Q: What does r2SCAN give for Ni3Zn2Ge (Cmmm)?
A: The hyperbolic bandwidth is 0.00 eV and the average interband dielectric loss factor ε″ over the 800–2500 nm band is 16.

Q: What does r2SCAN+rVV10 shifted to the HSE06 gap give for CdTl4I6 (P4/mnc, #128)?
A: The calculated energy difference ΔE (absorption onset minus band gap) is 0.54 eV, the direct optical absorption onset E_onset at 10 μm⁻¹ is 3.50 eV, the absorption coefficient at 589 nm from direct transitions is 0.00 per μm and the maximum theoretical PV efficiency for a 0.5-micrometer-thick absorber (direct absorption only) is 2.8 %.

Q: What does r2SCAN give for Ga3CoHf3Ge2 (P-62m, #189)?
A: The DOS at EF with SOC is 0.38 per eV per atom.

Q: What does r2SCAN+rVV10 give for Sr3Rh2Sb3 (Cmcm)?
A: The density of states at the Fermi energy is 0.58 per eV per atom.

Task: estimate the r2SCAN+rVV10 result for C5H2S4 (P212121, #19).
Answer: hole effective mass along the a axis 1.8 m_e and b-axis hole mass mh,b 2.6 m_e

Q: What does r2SCAN give for Pb5Sn3Rh4 (P-43m, #215) (uniaxial [110] strain of -1.2%)?
A: The lowest zone-centre optic mode frequency (negative when imaginary) is 45.55 cm^-1.

Q: What does r2SCAN+rVV10 give for CdSe(110) (F-43m) grown on KI(110) (Fm-3m)?
A: The work of separation (WoS) is 0.25 J/m2, the shortest interatomic distance across the interface is 2.93 Å and the dipole-induced potential shift at the interface is 0.75 eV.

Task: estimate the r2SCAN+rVV10 and r2SCAN result for ErCl3 (C2/m).
Answer: position of the strongest infrared absorption band 208 cm^-1, intensity of the strongest IR band 190 km/mol, total integrated IR intensity 594 km/mol and maximum polar LO phonon wavenumber 281 cm^-1

Q: What does r2SCAN give for zinc blende ZnSe (F-43m, #216) (uniaxial [111] strain of +1.5%)?
A: The strain energy Es is 1.523 meV atom⁻¹ and the uniaxial stress σ (positive in tension) is 1.519 GPa.

Q: What does r2SCAN give for ZnNdAsO (P4/nmm, #129)?
A: The mass density is 6.77 g/cm3 and the decomposition energy (negative if stable) is -92 meV atom⁻¹.

Q: What does r2SCAN with HSE06 band edges give for Co on Mg's site in MgAl2TiO6 (R3) (in the growth that favours it most)?
A: The E_form (EF at midgap) is 0.18 eV.

Q: What does r2SCAN give for Ti2As (I4/mmm, #139)?
A: The bulk modulus K is 144 GPa.

Q: What does r2SCAN+U give for CoNaCs2F6 (C2/m, #12)?
A: The energy above the hull (EAH) is 0.0 meV atom⁻¹ and the mass density is 4.52 g/cm3.

Task: estimate the r2SCAN result for WFe4Ru (F-43m).
Answer: W 5d orbital occupancy per atom 5.0, occupied W 5d band centre relative to EF -2.95 eV, Fe 3d orbital occupancy per atom 6.7, occupied Fe 3d band centre relative to EF -2.70 eV, Ru 4d orbital occupancy per atom 7.4 and occupied Ru 4d band centre relative to EF -2.66 eV

Q: What does r2SCAN+rVV10 with HSE06 band edges give for a vacant Ta site in Ta2Cu3Tl3S8 (C2, #5) (remark: further charges may be stable)?
A: The (+/0) donor level above the valence band is 0.61 eV, the (+/0) donor level below the conduction band is 2.01 eV, the (0/-) acceptor level above the valence band is 1.10 eV, the (0/-) acceptor level below the conduction band is 1.52 eV, the (-/3-) transition level above the valence band is 1.50 eV and the (-/3-) transition level below the conduction band is 1.12 eV.

Task: estimate the r2SCAN result for BiSn3Pd4La2 (P-4m2, #115).
Answer: Bi 6p orbital occupancy per atom 3.2 and occupied Bi 6p band centre relative to EF -3.49 eV

Task: estimate the PET-OMAD-S (machine-learned potential) result for CrTi6Sb2 (Amm2, #38).
Answer: volume 17.1 Å³/atom

Q: What does r2SCAN give for GaCuF6 (R-3, #148) (remark: without LO-TO splitting)?
A: The highest Γ-point phonon frequency is 621 cm^-1.

Q: What does AM05 give for YSc5O9 (P3m1, #156)?
A: The calculated minimum direct band gap is 3.743 eV.

Q: What does evGW0@r2SCAN give for calcite (calcium carbonate) (biaxial ε∥ = +2.25%, (10-10) plane)?
A: The calculated electronic band gap is 8.25 eV.

Q: What does r2SCAN give for La2Rh4Zn3 (Cmce)?
A: The ε2 at 3 eV excluding the intraband (Drude) term is 16 and the ε2 at 5 eV excluding the intraband (Drude) term is 7.4.

Q: What does r2SCAN+rVV10 give for amorphous La63Al19Hf9Y9 oxynitride with 32% N (remark: a learned potential made the glass)?
A: The optical relative permittivity ε_opt is 4.91 and the zero-frequency dielectric constant is 24.2.

Task: estimate the r2SCAN result for BeCaP2 (P21/m, #11) (nonmagnetic calculation).
Answer: formation energy -0.86 eV per atom

Task: estimate the r2SCAN+rVV10 result for Pb9As4S15 (R3m, #160).
Answer: calculated dE_g^dir/d ln V 2.88 eV and bulk modulus B 34.9 GPa

Task: estimate the r2SCAN result for Zn2Ti3O8 (R-3m).
Answer: me* 0.97 m_e

Task: estimate the r2SCAN result for TbPdAl (P-62m).
Answer: PDOS(EF) of terbium 5d orbitals per eV per atom of Tb 0.81, PDOS(EF) of palladium 4d orbitals per eV per atom of Pd 0.19 and PDOS(EF) of aluminum 3p orbitals per eV per atom of Al 0.63

Q: What does HSE06 give for InGa2PSb2 (P3m1) (on the lattice of InGa2PAs2)?
A: The calculated electronic band gap is 0.00 eV.

Task: estimate the r2SCAN+U+rVV10 result for ilmenite-type ZnTiO3 (R-3).
Answer: mass density 5.23 g/cm3 and decomposition energy (negative if stable) -1 meV atom⁻¹
In the lab, it shows a density of 5.16 g/cm³.

Task: estimate the r2SCAN result for PdCu2Te2Se (C2/m, #12).
Answer: DOS at EF with SOC 0.30 per eV per atom

Task: estimate the r2SCAN result for Ta4NpO12 (I4/mmm, #139).
Answer: energy above the hull (EAH) 52 meV atom⁻¹, cohesive energy 7.28 eV per atom, mass density 8.23 g/cm3 and ΔEf with SOC -3.140 eV per atom

Task: estimate the r2SCAN+rVV10 result for C24H26N4Ni2O16 (P-1, #2).
Answer: electric field gradient Vzz at Ni 9.39 ×10²¹ V/m², quadrupole asymmetry parameter for nickel 0.35, unsigned quadrupole coupling constant (QCC) of Ni 36.8 MHz and maximum nickel nuclear quadrupole resonance (NQR) frequency 18.8 MHz

Task: estimate the PBEsol result for a film with its surfaces parallel to the (100) planes of Au4BaAs2 (≈12-Å-thick layer with the outermost Au substituted by Ag, indices in the ordered crystal's lattice basis).
Answer: electronic DOS in a window of about ±0.2 eV centered on the Fermi energy 0.230 states/eV per atom